- BiAsTeSe2 in R3m: optB88-vdW volume of the conventional unit cell (hexagonal axes, 15 atoms) 425.9 Å³
- monoclinic La6AsP4Bi in C2/m: MACE-MPA-0 (machine-learned potential) unit cell volume (Z = 2) 706.6 Å³
- monoclinic SrCaBi2F10 in C2: SOGGA unit cell volume 386.1 Å³, number of atoms in the cell 28
- zircon-type ScPO4: PBE0 cell volume (24 atoms) 251.5 Å³